Q: What does SevenNet-l3i5 (machine-learned potential) give for Pb4SSeTe2 (P3m1, no. 156)?
A: The lowest Γ-point phonon frequency excluding acoustic modes (imaginary reported as negative) is 24.88 1/cm.